{"compound": "orthorhombic intermetallic Mg5Tl2", "space_group": "Ibam", "method": "DFT (r2SCAN)", "Fermi-level density of states [per eV per atom]": 0.34}
{"compound": "BiPt4Te8", "space_group": "R-3m", "method": "r²SCAN+rVV10", "Fermi-level density of states [per eV per atom]": 0.36}
{"compound": "tetragonal La2Pd4AuGe3 (lanthanum palladium gold germanide)", "space_group": "P-4m2", "method": "DFT (r2SCAN)", "Fermi-level density of states [per eV per atom]": 0.58}
{"compound": "cubic intermetallic TiBe", "space_group": "Pm-3m", "method": "DFT (r2SCAN)", "Fermi-level density of states [per eV per atom]": 0.24}
{"compound": "orthorhombic SnBa2TeSe5", "space_group": "Cmc2_1", "method": "r²SCAN+rVV10", "Fermi-level density of states [per eV per atom]": 0.12}
{"compound": "tetragonal Y2Pd4AlSi3 (yttrium palladium aluminum silicide)", "space_group": "P-4m2", "method": "DFT (r2SCAN)", "Fermi-level density of states [per eV per atom]": 0.47}
{"compound": "VRh2Pt6", "space_group": "C2/m", "method": "DFT (r2SCAN)", "Fermi-level density of states [per eV per atom]": 1.01}
{"compound": "orthorhombic Fe2RuGe (iron ruthenium germanide)", "space_group": "Pmmm", "method": "DFT (r2SCAN)", "Fermi-level density of states [per eV per atom]": 0.46}